At the HSE level, SnSeTe (space group I212121) (remark: doubtful: two programs disagree under PBEsol) shows a conventional cell volume of 445.4 Å³ and a number of formula units Z of 4.

At the r²SCAN level, KMoOsO6 (space group #149) shows a cell volume V of 139.0 Å³ and a number of atoms in the cell of 9.

According to r2SCAN+U, CuZnW2O8 (space group P-1) has a conventional cell volume (24 atoms) of 264.0 Å³.

At the r2SCAN+U level, Sr7Mn4O12 (space group P21/c) shows a unit cell volume (46 atoms) of 672.5 Å³.

According to PET-OMat-S (machine-learned potential), Ga2SbP (space group #115) has a unit-cell volume of 101.0 Å³ and a number of formula units Z of 1.

At the r²SCAN level, Na2InGaTe4 (space group Fmm2) shows a cell volume (32 atoms) of 1156 Å³.

According to DFT-LDA, CoPdNi2 (space group #160) has a unit-cell volume (hexagonal axes) of 134.7 Å³ and a number of formula units Z of 3.

At the r2SCAN+U level, HfVO5 (space group #13) shows a volume of the conventional unit cell (Z = 2) of 197.7 Å³.